Computed values

We ran r²SCAN on cesium rubidium cadmium phosphide (CsRbCd₂P₂) (C2/m) and found that its average electron effective mass is 0.08 m₀.
When titanium cobalt germanide (TiCoGe) (F4̄3m) is calculated with r²SCAN, the G is 64 GPa and the Young's modulus E is 170 GPa.
When InSiS₃ (C2/m) is calculated with r2SCAN+D3(BJ) (remark: doubtful), the hole effective mass mh* harmonically averaged over directions is 1.025 m₀.
When ordered SrSe₀.₅Te₀.₅ (P4/mmm) is calculated with PBEsol, the lowest optical phonon frequency at Γ (imaginary shown as negative) is 53.68 cm^-1, the direction-averaged optical dielectric constant is 5.875 and the directionally averaged long-wavelength refractive index is 2.424.
We ran r²SCAN on Ba2LaNbO6 (Fm-3m) and found that its bulk-to-shear modulus ratio is 2.88, its P-wave velocity VP is 5.66 km/s, its S-wave velocity VS is 2.76 km/s, its mean sound velocity vm is 3.10 km/s, its Debye temperature θD is 363 K and its minimum lattice thermal conductivity κ_min is 0.96 W/mK.
We ran PBEsol on a (010) slab of ordered Ta₀.₆Nb₀.₄C (Immm) (6.7 Å film) and found that its surface energy σ is 1.79 J/m^2.
We ran r²SCAN on BaGa2Al2 (P4/nmm) and found that its L* is 81, its a* is -1, its CIELAB b* is -4 and its chroma (C*ab) is 4.
When Hᵢ in lanthanum copper hafnium nitride (LaCuHf₂N₄) (Cmcm) (in the growth that favours it most) is calculated with r2SCAN with HSE06 band edges, the E_form at the VBM (q = +1) is 0.33 eV, the E_form at the VBM (q = 0) is 1.33 eV and the E_form at the VBM (q = -1) is 2.95 eV.